1. trigonal Mg₅In₂Se₈ in P3̄m1: r²SCAN+rVV10 conventional cell volume (15 atoms) 350.2 Å³, volume per atom 23.35 Å³
2. monoclinic NiIrPt₄Al₈ in P2/m: optPBE-vdW unit cell volume (Z = 1) 216.0 Å³
3. rhombohedral Na₂Hg₂CaBi₂ in R3̄m: DFT (r2SCAN) volume of the conventional unit cell (hexagonal axes, 21 atoms) 630.6 Å³
4. In2SbGaAlAs5 in Cm: SevenNet-0 (machine-learned potential) cell volume 554.4 Å³, number of formula units Z 2